DFT results

Tl(0001) contact to ML WSSe (S side down) | r2SCAN+rVV10 | unrelaxed work of adhesion 0.451 J/m2 | interface distance d 3.14 Å | contact work function 3.54 eV | shift of the vacuum level caused by the 2D overlayer 0.0307 eV